{"formula": "TiNH", "sg": "F-43m", "xc": "r²SCAN", "cell volume [Å³]": 101.4, "number of atoms in the cell": 12, "volume per atom [Å³]": 8.450}
{"formula": "hexagonal praseodymium(III) oxide", "xc": "r²SCAN+rVV10", "volume of the conventional unit cell (5 atoms) [Å³]": 79.10, "volume per atom [Å³]": 15.82}
{"formula": "Mg4HfIn5", "sg": "P4/mmm", "xc": "r²SCAN", "unit cell volume [Å³]": 222.8, "number of atoms in the cell": 10}
{"formula": "SbScO3", "sg": "R3m", "xc": "r²SCAN", "cell volume V (hexagonal axes) [Å³]": 222.9, "number of formula units Z": 3}